Q: What does r2SCAN+rVV10 give for CuIn3P2Te2 (#115)?
A: The mean phonon frequency (Cu) is 130 cm-1, the mean phonon frequency (In) is 119 cm-1, the mean phonon frequency (P) is 281 cm-1 and the mean phonon frequency (Te) is 119 cm-1.

Task: estimate the Stillinger-Weber (force field) result for ordered Hg0.6Zn0.4S (#8).
Answer: bulk modulus 75 GPa

Q: What does r2SCAN+rVV10 give for the Cs (110) [Im-3m]/Ca2Ge (100) [Pnma] interface?
A: The shortest distance across is 4.04 Å and the interface dipole is 0.250 eV.

Task: estimate the r2SCAN meta-GGA result for Mg2GeSiO6 (P21/c).
Answer: calculated widest gap near the Fermi level 5.042 eV and calculated gap between filled and empty levels 5.042 eV